Computed values

Q: What does r2SCAN meta-GGA give for Ca2Rh5AlSi2 (No. 127)?
A: The plasma frequency is 2.91 eV, the Fermi velocity v_F (rms) is 4.63 ×10⁵ m/s, the resistivity–mean free path product (ρλ) is 28.5 ×10⁻¹⁶ Ω m², the lowest Drude plasma frequency is 2.60 eV, the largest principal value of ω_p is 3.44 eV and the best-axis ρλ is 18.6 ×10⁻¹⁶ Ω m².